Simulation summary

Calculations on Mg6LuKSe2S6 (P-3m1) with r2SCAN meta-GGA yield a cell volume (Z = 1) of 383.0 Å³.
Calculations on SnCdBa (P6_3/mmc) with r2SCAN meta-GGA yield a cell volume (6 atoms) of 206.7 Å³.
Calculations on HfSiC2 (P3m1) with DFT (PBE) yield a cell volume of 53.10 Å³ and a number of formula units Z of 1.
Calculations on CaGeF6 (Fm-3m) with SevenNet-l3i5+D3(BJ) (machine-learned potential) yield a cell volume (Z = 4) of 543.7 Å³ and a volume per atom of 16.99 Å³.
Calculations on C11H16N6O6 (P-1) with r²SCAN+rVV10 yield a cell volume of 691.9 Å³ and a number of formula units Z of 2.
Calculations on Al2In2ScN5 (Cm) with DFT (PBEsol) yield a cell volume of 260.2 Å³, a number of formula units Z of 2 and a volume per atom of 13.01 Å³.
Calculations on Pt2LaCa2 (P2_1/m) with r2SCAN meta-GGA yield a cell volume (10 atoms) of 278.8 Å³ and a volume per atom of 27.88 Å³.
Calculations on AgYSe2 (P-42_1m) with DFT (PBEsol) yield a cell volume of 187.6 Å³, a number of atoms in the cell of 8 and a volume per atom of 23.45 Å³.
With DFT (PBEsol), we obtain for orthorhombic PdSi a cell volume of 116.2 Å³, a number of atoms in the cell of 8 and a volume per atom of 14.53 Å³.
With HSE06 hybrid DFT, we obtain for Al4Au5PtCa2 (Cmmm) a cell volume (Z = 2) of 460.9 Å³.
With r²SCAN+rVV10, we obtain for BiAuCa (P6_3mc) a cell volume of 154.0 Å³, a number of atoms in the cell of 6 and a volume per atom of 25.67 Å³.
With r2SCAN meta-GGA, we obtain for rutile SnO2 (P42/mnm) a cell volume (6 atoms) of 72.49 Å³.
With BEEF-vdW, we obtain for ZnSnSe2 (Cm) a cell volume of 479.3 Å³ and a number of atoms in the cell of 16.
With r2SCAN meta-GGA, we obtain for Hf4CN3 (Cmmm) a cell volume of 189.2 Å³, a number of atoms in the cell of 16 and a volume per atom of 11.82 Å³.
Calculations on Al3CuRhPt (Pmm2) with DFT (PBEsol) yield a cell volume (Z = 1) of 96.23 Å³.
With r²SCAN0, we obtain for K2NiF4-type Ca2SiO4 (I4/mmm) a cell volume of 145.7 Å³ and a number of atoms in the cell of 14.